Calculated properties

## ZrCuSn (P-6m2)
SCAN+rVV10 results
remark: doubtful: it includes the strain energy of another functional's geometry
ΔHf: -0.47 eV/atom

## Co3Ge (P63/mmc)
r2SCAN results
remark: the magnetic order is undecided
largest site-resolved magnetic moment: 1.56 Bohr magnetons
saturation magnetization: 1.13 T
magnitude of the spin polarization at the Fermi level: 52 %
FM stabilisation energy against the most favourable competing order: 1.4 meV per magnetic atom

## K2OsI2Cl4 (C2/m)
r2SCAN+rVV10 results
hole effective mass at 20 degrees from the direction perpendicular to the ab plane: 3.5 m_0
hole effective mass along b: 12 m_0

## SnP3O9 (P-6c2)
HSE06 results
calculated VBM–CBM gap: 1.35 eV

## BaMnP2O7 (P21/c), at 300 K
r2SCAN+U results
phononic part of the thermal conductivity for heat flow along the crystallographic a axis: 1.5 W m⁻¹ K⁻¹
κ_lat (b axis): 1.6 W m⁻¹ K⁻¹
lattice thermal conductivity along the c axis: 1.0 W m⁻¹ K⁻¹

## CaIrIn2 (Cmcm)
optB88-vdW results
electronic DOS in a window of about ±0.2 eV centered on the Fermi energy: 0.471 states/eV per atom

## PtPd3Se8 (C2/m), sheet, 1 layer
r2SCAN+D3(BJ) results
energy of cleavage: 0.53 J/m²

## CaPb2WO6 (C2/m)
r2SCAN results
harmonic mean of the directional hole effective masses: 0.813 m_0
highest Γ-point phonon frequency of the simulation cell: 804.7 cm^-1

## Ag2SnGeS4 (Ama2)
r2SCAN results
nearest-neighbour bond length d(Ge–S): 2.21 Å
nearest-neighbour bond length d(Ag–S): 2.46 Å
nearest-neighbour bond length d(Sn–S): 2.71 Å

## CaNiCuSi2 (I-4m2)
r2SCAN results
position of the reflectivity dip: 500 nm
reflectivity at the dip: 35 %

## PtTeCl2 (P-1)
r2SCAN+rVV10 shifted to the HSE06 gap results
n(589 nm) at 23° from c: 3.12
real part of the refractive index at 589 nm with the electric field 40° off the b axis: 3.60
index of refraction at 589 nm along a principal axis tilted 42° from a: 3.93

## Ti4FeCo (P4/mmm)
r2SCAN results
density: 5.88 g/cm^3